Simulation summary

Ra2CuWO6 (#139) by HSE06 => maximum absolute local magnetic moment on Cu (atomic-sphere integration) 0.77 μB
Mg14MnFeO16 (#47) by HSE06 => maximum absolute local magnetic moment on Mn (atomic-sphere integration) 4.16 μB, maximum absolute local magnetic moment on Fe (atomic-sphere integration) 3.40 μB
Cu3V4O12 (Cm) by HSE06 => maximum absolute local magnetic moment on Cu (atomic-sphere integration) 0.72 μB, maximum absolute local magnetic moment on V (atomic-sphere integration) 0.65 μB
AgMoCl6 (#2) by HSE06 => maximum absolute local magnetic moment on Mo (atomic-sphere integration) 1.08 μB, maximum absolute local magnetic moment on Ag (atomic-sphere integration) 0.11 μB
Li2CdFeCl6 (#1) by HSE06 => maximum absolute local magnetic moment on Fe (atomic-sphere integration) 3.61 μB
Tl2Ra2Cu2HgO8 (#107) by HSE06 => maximum absolute local magnetic moment on Cu (atomic-sphere integration) 0.68 μB
MnInAlF6 (#149) by HSE06 => maximum absolute local magnetic moment on Mn (atomic-sphere integration) 4.29 μB
Rb2CuCl2F2 (#71) by HSE06 => maximum absolute local magnetic moment on Cu (atomic-sphere integration) 0.76 μB
Cs2Ni3PdF12 (R-3m) by HSE06 => maximum absolute local magnetic moment on Ni (atomic-sphere integration) 1.74 μB
Cs2VBr4F2 (#12) by HSE06 => maximum absolute local magnetic moment on V (atomic-sphere integration) 0.77 μB
Mn3Fe(PO4)4 (#6) by HSE06 => maximum absolute local magnetic moment on Fe (atomic-sphere integration) 4.01 μB, maximum absolute local magnetic moment on Mn (atomic-sphere integration) 3.29 μB
KPtF6 (#166) by HSE06 => maximum absolute local magnetic moment on Pt (atomic-sphere integration) 0.45 μB
Cs4UCl7 (#12) by HSE06 => maximum absolute local magnetic moment on U (atomic-sphere integration) 2.70 μB
TlMnH2Cl8 (#12) by HSE06 => maximum absolute local magnetic moment on Mn (atomic-sphere integration) 3.73 μB
BaV10O15 (Cmce) by HSE06 => maximum absolute local magnetic moment on V (atomic-sphere integration) 1.78 μB
ZnMnCl6 (#162) by HSE06 => maximum absolute local magnetic moment on Mn (atomic-sphere integration) 3.18 μB
Na2VSiO4(CO3) (#11) by HSE06 => maximum absolute local magnetic moment on V (atomic-sphere integration) 0.78 μB
EuMn2O5 (#55) by HSE06 => maximum absolute local magnetic moment on Eu (atomic-sphere integration) 5.91 μB, maximum absolute local magnetic moment on Mn (atomic-sphere integration) 3.27 μB
MgCrSi2O6 (C2/c) by HSE06 => maximum absolute local magnetic moment on Cr (atomic-sphere integration) 3.14 μB
Ba3MnTi2O9 (P63mc) by HSE06 => maximum absolute local magnetic moment on Mn (atomic-sphere integration) 2.64 μB
Mg6NiCoO8 (#123) by HSE06 => maximum absolute local magnetic moment on Co (atomic-sphere integration) 2.60 μB, maximum absolute local magnetic moment on Ni (atomic-sphere integration) 1.68 μB
La2Pa2Se7 (#44) by HSE06 => maximum absolute local magnetic moment on Pa (atomic-sphere integration) 0.93 μB
Zn3V2Si4O14 (#15) by HSE06 => maximum absolute local magnetic moment on V (atomic-sphere integration) 1.51 μB
Li6FeBr8 (#139) by HSE06 => maximum absolute local magnetic moment on Fe (atomic-sphere integration) 3.65 μB
Ca2N2Se (#2) by HSE06 => maximum absolute local magnetic moment on N (atomic-sphere integration) 0.33 μB
Ni3Ti3Te2O16 (#8) by HSE06 => maximum absolute local magnetic moment on Ni (atomic-sphere integration) 1.69 μB, maximum absolute local magnetic moment on O (atomic-sphere integration) 0.20 μB
FeClF6 (#4) by HSE06 => maximum absolute local magnetic moment on Fe (atomic-sphere integration) 4.10 μB
Fr2OsO3 (P63/mmc) by HSE06 => maximum absolute local magnetic moment on Os (atomic-sphere integration) 0.72 μB, maximum absolute local magnetic moment on O (atomic-sphere integration) 0.18 μB
fairfieldite (Ca2Mn(PO4)2·2H2O) by HSE06 => maximum absolute local magnetic moment on Mn (atomic-sphere integration) 4.28 μB
Ac2HgIO8 (#12) by HSE06 => maximum absolute local magnetic moment on O (atomic-sphere integration) 0.15 μB
C12H24Ca2CoN6O24 (P-1) by HSE06 => maximum absolute local magnetic moment on Co (atomic-sphere integration) 2.65 μB
MnH2Br4 (P-1) by HSE06 => maximum absolute local magnetic moment on Mn (atomic-sphere integration) 4.54 μB